r2SCAN predicts that Cu$_{5}$Co (space group P4/mmm, #123) (uniaxially strained by +2.25% along [001]) has a mean transverse strain of -0.780 %.

r2SCAN predicts that NbCrMo2C2N2 (space group P-3m1) (+1.5% uniaxial strain along [11-20]) has a mean transverse strain of -0.341 %.

r2SCAN predicts that Pt$_{8}$Ti (space group I4/mmm, #139) (uniaxially strained by +0.5% along [001]) has a mean transverse strain of -0.198 %.

PBEsol gives Sn$_{3}$Gd (space group P4/mmm, #123) (uniaxially strained by -0.5% along [110]) a mean transverse strain of 0.165 %.

r2SCAN predicts that CuCsC$_{2}$ (space group P4$_{2}$/mmc, #131) (uniaxially strained by -0.75% along [110]) has a mean transverse strain of 0.367 %.